DFT results

| compound | symmetry | functional | remark | result |
|---|---|---|---|---|
| tetragonal CsAgO | I4/mmm | PBE+D3(BJ) | - | unit-cell volume 644.0 Å³; number of formula units Z 8; volume per atom 26.83 Å³ |
| hexagonal SmCuGe | P6_3/mmc | DFT (r2SCAN) | - | cell volume V (6 atoms) 120.4 Å³ |
| cubic YHg | Pm-3m | DFT (PBEsol) | - | cell volume V (Z = 1) 49.26 Å³; volume per atom 24.63 Å³ |
| trigonal Ga4PAsSb2 | P3m1 | rSCAN | - | cell volume 201.3 Å³; number of atoms in the cell 8 |
| rhombohedral La2GaYO6 | R-3 | DFT (PBE) | - | unit-cell volume (hexagonal axes, 30 atoms) 417.1 Å³ |
| orthorhombic Zn3Se2Te | Imm2 | DFT (r2SCAN) | - | volume of the conventional unit cell (Z = 2) 295.0 Å³ |
| monoclinic Bi5In2O12 | C2/m | r2SCAN+rVV10 | - | unit cell volume (38 atoms) 543.8 Å³ |
| tetragonal RuReO4 | I4_1md | DFT (r2SCAN) | - | volume of the unit cell 256.8 Å³; number of formula units Z 4 |
| orthorhombic cesium europium bromide | Pnma | r2SCAN+rVV10 | - | unit cell volume (20 atoms) 781.4 Å³ |
| trigonal CaMg2PAs | P3m1 | hybrid DFT (HSE06) | - | cell volume V 111.9 Å³; number of formula units Z 1 |
| Hf3TiGe4 | Cmmm | DFT (PBEsol) | - | volume of the unit cell (16 atoms) 299.7 Å³ |
| cubic Fe2VSn | Fm-3m | optB86b-vdW | - | unit cell volume (16 atoms) 212.3 Å³ |
| S | P42/mnm | r2SCAN+rVV10 | doubtful: the k-mesh, or the interpolation on it, may be too coarse | volume of the conventional unit cell (4 atoms) 91.75 Å³ |
| tetragonal PbCl2F | I4/mmm | hybrid DFT (HSE06) | - | unit cell volume 521.3 Å³; number of atoms in the cell 16; volume per atom 32.58 Å³ |
| In2SeS | R3m | SevenNet-0+D3(BJ) (machine-learned potential) | - | unit cell volume (hexagonal axes, 12 atoms) 332.5 Å³; volume per atom 27.71 Å³ |
| cubic TaIrCuAl | F-43m | mBEEF | - | volume of the conventional unit cell (Z = 4) 227.3 Å³; volume per atom 14.21 Å³ |
| monoclinic K2NaAlO3 | C2/m | DFT (r2SCAN) | - | unit cell volume 440.7 Å³; number of formula units Z 4 |
| Sc3Ge4 | Cmcm | DFT (r2SCAN) | - | cell volume V (28 atoms) 531.9 Å³ |
| monoclinic MgCd2Sc6Ga3 | C2/m | r2SCAN+SOC | - | volume of the unit cell (Z = 2) 485.9 Å³ |
| tetragonal USn3 | P4/mmm | hybrid DFT (HSE06) | - | volume of the unit cell (4 atoms) 102.6 Å³ |
| monoclinic Ga3AlNAs3 | Pm | r2SCAN+D3(BJ) | - | conventional cell volume 151.3 Å³; number of formula units Z 1 |
| trigonal Re3Se4Te2 | P-3m1 | r2SCAN+rVV10 | - | unit cell volume 203.9 Å³; number of formula units Z 1; volume per atom 22.66 Å³ |
| VNb2TaC4 | Pmm2 | DFT (PBEsol) | - | volume of the unit cell 84.04 Å³; number of formula units Z 1 |
| trigonal Ti5S8 | P-3m1 | DFT (r2SCAN) | - | volume of the unit cell 237.8 Å³; number of atoms in the cell 13 |